[r²SCAN+rVV10] ClI2Sb [#44]: theoretical min. direct gap = 2.11 eV, theoretical band gap in the presence of spin-orbit coupling = 1.70 eV